Calculated properties

[r2SCAN] tetragonal DyZn₅Al₃ (I4/mmm): spectral extent of optical hyperbolicity = 0.00 eV, average interband contribution to Im(ε) in the 800–2500 nm range = 68
[PET-OMAD-S (machine-learned potential)] orthorhombic Y₃GaSi₃ (Imm2), neutral Si vacancy (9-fold site), 35-atom cell, chemical potentials of the pure elements: formation energy = 1.81 eV
[r2SCAN] orthorhombic perovskite calcium zirconium sulfide, temp. 300 K: lattice thermal conductivity (kL) = 2.1 W/m-K, κL (isotopically pure) = 2.1 W/m-K, lattice thermal conductivity κL for 100 nm grains = 1.7 W/m-K, phononic thermal diffusivity = 1.2 mm²/s, volumetric heat capacity at constant volume = 1.71 MJ/(m³ K), heat-capacity-weighted relative anharmonic linewidth (% of phonon frequency) = 3.2
[r²SCAN+rVV10] BaAu4As2 (C2/m): average volume per atom = 23.9 Å^3/atom
[r²SCAN+rVV10 shifted to the HSE06 gap] C7H4ClFO (P21/c): energy at which direct absorption first reaches 1 per micrometre = 4.15 eV, calculated offset of the absorption onset above the band gap = 0.05 eV, energy at which direct absorption first reaches 10 per micrometre = 4.17 eV, α_direct at λ = 589 nm = 0.00 per μm, η_max of an ideal 0.5 μm thick solar cell (direct transitions only) = 0.0 %
[r²SCAN+rVV10] Pnma CaZrO3(010) on Fd-3m Si(110): work of separation = 1.62 J/m2, closest atomic contact across the interface = 1.73 Å, interfacial dipole shift = -2.13 eV
[r²SCAN+rVV10] CsHgAsSe3 (P21/c): modulus of rigidity (G) = 6.6 GPa, tensile modulus = 17.4 GPa, transverse contraction ratio = 0.32, ρ_calc = 5.60 g/cm³, bulk modulus = 16.0 GPa, universal elastic anisotropy index = 5.3
[r2SCAN] tetragonal Mn₂Pd₃ (I4/mmm): average volume per atom = 14.8 Å^3/atom